DFT results

Formula, Space group, Case, Method, Result
MgVO3, "Cmcm, orthorhombic", -, r2SCAN+U, "MFP above which phonons contribute half of κ_L at 300 K from the Boltzmann transport equation with r²SCAN+U 60.0 nm; r2SCAN+U BTE 4ph share of heat-carrying phonon scattering at T = 300 K 24.6 %; κ_L/κ_L,bulk for 50 nm grains at 300 K (r2SCAN+U) 51.6 %"
MnSnGeO6, "P4_2nm, tetragonal", -, r2SCAN+U, MFP above which phonons contribute half of κ_L at 300 K from the Boltzmann transport equation with r²SCAN+U 89.2 nm; r2SCAN+U BTE 4ph share of heat-carrying phonon scattering at T = 300 K 2.6 %
NiCr2O7, "P2_1/c, monoclinic", temperature: 300, r2SCAN+U, MFP above which phonons contribute half of κ_L at 300 K from the Boltzmann transport equation with r²SCAN+U 8.3 nm